compound & space group & theory & remark & net magnetic moment [μB per formula unit] \\
\hline
Cs$_2$TlCrF$_6$ & Fm-3m, cubic & PBEsol+SOC & other calculations of this phase find no net moment & 3.00 \\
CsCuTe & Pmma, orthorhombic & HSEsol & - & 0.00 \\
IrNi4 & I4/mmm & hybrid DFT (HSE06) & - & 4.15 \\
CdZn$_3$Se$_4$ & I-42m, tetragonal & r2SCAN+rVV10 & - & 0.00 \\
SbSe & Cmce, orthorhombic & r2SCAN+D4 & - & 0.00 \\
Co$_8$ZnCdSi$_6$ & R3, rhombohedral & TM & another spin order may be lower & 4.12 \\
Ca$_3$GeSe$_3$S & Pmn2$_1$, orthorhombic & r2SCAN+rVV10 & - & 0.00 \\
LaBe3H9 & C2221 & DFT (r2SCAN) & - & 0.00 \\
Be$_2$Ga$_2$SnO$_7$ & Cmc2$_1$, orthorhombic & DFT (r2SCAN) & - & 0.00 \\
copper chromate (CuCrO$_4$) & Cmcm, orthorhombic & hybrid DFT (HSE06) & other calculations of this phase find no net moment & 1.00 \\
Co$_2$RuNiCu$_3$ & Amm2, orthorhombic & DFT (r2SCAN) & another spin order may be lower & 5.92 \\
Na$_4$NiO$_3$ & C2/m, monoclinic & r2SCAN+U & - & 0.00 \\
NiPdGe2 & Pmn21 & DFT (r2SCAN) & - & 0.00 \\
FeSc2SnO6 & P1 & r2SCAN+U & - & 0.00 \\
GdGa$_2$ & P6/mmm, hexagonal & PBEsol+SOC & other calculations of this phase find no net moment & 7.10 \\
IrCoGa$_2$ & P4/mmm, tetragonal & TASK & other calculations of this phase find no net moment & 0.61 \\